{"compound": "monoclinic CsCr₅Se₈", "space_group": "C2/m", "system": "at 300 K", "method": "DFT-r2SCAN", "median heat-carrier speed in the least thermally conductive direction [km s⁻¹]": 1.5, "median phonon scattering time for heat-carrying modes in the direction of poorest heat conduction [ps]": 22}
{"compound": "tetragonal Ni₂WSe₄", "space_group": "I4̄2m", "system": "at 600 K", "method": "r²SCAN+rVV10", "median vg (heat carriers, highest-κ direction) [km s⁻¹]": 1.2, "median lifetime of heat-carrying phonons along the direction of highest thermal conductivity [ps]": 7.1}
{"compound": "GeTe", "space_group": "Pnma", "system": "at 300 K", "method": "r²SCAN+rVV10", "median heat-carrier speed in the least thermally conductive direction [km s⁻¹]": 0.87, "median phonon scattering time for heat-carrying modes in the direction of poorest heat conduction [ps]": 15}
{"compound": "Ruddlesden-Popper Sr₃Mn₂O₇", "system": "at 300 K", "method": "r²SCAN+U", "median heat-carrier speed in the least thermally conductive direction [km s⁻¹]": 3.1, "median phonon scattering time for heat-carrying modes in the direction of poorest heat conduction [ps]": 22}